rev-vdW-DF2 run on tetragonal Cd2PCl in P4mm, No. 99 finished: cell volume = 96.82 Å³, number of formula units Z = 1
r²SCAN+rVV10 run on cubic Ca2RuPd in Fm-3m, No. 225 finished: volume of the conventional unit cell = 318.2 Å³, number of atoms in the cell = 16, volume per atom = 19.89 Å³
DFT (PBEsol) run on Sn3SiO8 in R-3 finished: volume of the conventional unit cell (hexagonal axes) = 364.4 Å³, number of formula units Z = 3
r²SCAN+D4 run on orthorhombic CuBrCl in Cmc21, No. 36 finished: volume of the conventional unit cell = 284.2 Å³, number of formula units Z = 4, volume per atom = 23.68 Å³
RPBE run on orthorhombic CaMgSi in Pnma, No. 62 finished: unit cell volume (Z = 4) = 284.2 Å³
r²SCAN+rVV10 run on trigonal CsHgTaCl6 in P312, No. 149 finished: unit cell volume = 325.3 Å³, number of atoms in the cell = 9
DFT (PBE) run on cubic antiperovskite Rb3AuO finished: unit cell volume = 181.3 Å³, number of atoms in the cell = 5, volume per atom = 36.27 Å³
r²SCAN+rVV10 run on CuAlBr3Cl in P1 finished: volume of the conventional unit cell = 160.4 Å³, number of formula units Z = 1
r²SCAN+U+rVV10 run on rhombohedral CrF3 in R-3c, No. 167 finished: unit cell volume (hexagonal axes, 24 atoms) = 269.8 Å³
r2SCAN meta-GGA run on Cs2Zn2BeTe4 in Ibam finished: volume of the unit cell = 1208 Å³, number of formula units Z = 4, volume per atom = 33.55 Å³
r2SCAN meta-GGA run on Fe4O5 in Cmcm finished: conventional cell volume = 350.6 Å³, number of formula units Z = 4
r2SCAN meta-GGA run on rhombohedral TiGaBr6 in R-3, No. 148 finished: cell volume V (hexagonal axes, Z = 3) = 646.6 Å³
r2SCAN meta-GGA run on LiNbO3-type ZnSnO3 in R3c finished: unit cell volume (hexagonal axes, 30 atoms) = 339.1 Å³
DFT (PBEsol) run on Pb2BiNbO6 in I4/m finished: cell volume V = 295.2 Å³, number of formula units Z = 2
MACE-MPA-0 (machine-learned potential) run on tetragonal In2NP in P-4m2, No. 115 finished: unit cell volume = 81.83 Å³, number of formula units Z = 1
DFT (PBEsol) run on AgAl3P2Se2 in P-4m2 finished: unit cell volume = 177.8 Å³, number of formula units Z = 1
r2SCAN meta-GGA run on monoclinic TlAsSe2 in Cm, No. 8 finished: conventional cell volume (Z = 2) = 216.0 Å³
SCAN+rVV10 run on monoclinic Rb2NaInI4 in P2/m, No. 10 finished: unit cell volume = 344.2 Å³, number of atoms in the cell = 8
r2SCAN meta-GGA run on rhombohedral CsSbF6 in R-3m, No. 166 finished: volume of the conventional unit cell (hexagonal axes) = 455.0 Å³, number of atoms in the cell = 24, volume per atom = 18.96 Å³
r2SCAN meta-GGA run on SrSiF6 in R-3m finished: cell volume (hexagonal axes, Z = 3) = 279.1 Å³
SevenNet-0 (machine-learned potential) run on tetragonal Cs2BaCdAs2 in P-4m2, No. 115 (remark: doubtful: it relaxed to a cell whose proportions differ from the given one's by over 8%) finished: conventional cell volume = 235.2 Å³, number of formula units Z = 1
PET-OMAD-S (machine-learned potential) run on δ-Pd2Al3 in P-3m1 finished: unit-cell volume (Z = 1) = 78.85 Å³, volume per atom = 15.77 Å³
r2SCAN meta-GGA run on tetragonal Ni2CoCuIn8 in P422, No. 89 finished: conventional cell volume = 223.5 Å³, number of atoms in the cell = 12
DFT (PBEsol) run on AuNi4In3 in P-6m2 finished: unit-cell volume = 130.4 Å³, number of atoms in the cell = 8